Computed values

1. MnRhAs (P-62m), Cu substituting for Rh, 11.1% Cu: PBEsol lattice parameter a 6.401 Å, lattice parameter c 3.588 Å, ⟨d⟩ from the doped site to its 4 NNs 2.431 Å, per-atom volume change ΔV/V<sub>0</sub> -0.339 %